First-principles data

Compound & Symmetry & Functional & Mass per unit volume [g/cm^3] & ΔE vs. competing phases [meV atom⁻¹] & Atomization energy per atom [eV atom⁻¹] \\
\hline
TlGeSe3 & Pbca & r²SCAN & 5.52 & 32 & 3.06 \\